r²SCAN+D3(BJ) run on ScTeBr in C2/m finished: mean distance d_avg of the 3 nearest atoms from the Te site = 2.826 Å